First-principles data

vdW-DF-cx run on tetragonal Bi₂OS₂ in P4/nmm finished: cell volume = 215.7 Å³, number of formula units Z = 2
PET-MAD-S 1.6 (machine-learned potential) run on hexagonal C₂SiTa₆ in P6̄ finished: cell volume (Z = 1) = 127.0 Å³